Computed values

formula; symmetry; theory; result
Ti3Ni3Ge2Si; No. 189; r2SCAN meta-GGA; "conventional cell volume 120.8 Å³; number of formula units Z 1"
cupric oxide; No. 152; r2SCAN+U; "conventional cell volume (6 atoms) 58.20 Å³; volume per atom 9.700 Å³"
Mg2AlSi2; No. 71; DFT (PBEsol); "conventional cell volume 179.0 Å³; number of formula units Z 2"
CuGa3P2S2; No. 115; r2SCAN+rVV10; "conventional cell volume 153.9 Å³; number of atoms in the cell 8"
In2Ga3P2As3; No. 44; DFT-LDA; "conventional cell volume 464.5 Å³; number of atoms in the cell 20"
Zr4Ti2MoBi; No. 38; r2SCAN+SOC; "conventional cell volume 332.8 Å³; number of formula units Z 2"
SrTiGe3; P63/mmc; r2SCAN meta-GGA; "conventional cell volume 210.2 Å³; number of atoms in the cell 10"
Ni2PdSi2; P4/mbm; DFT (PBEsol); "conventional cell volume 118.3 Å³; number of atoms in the cell 10"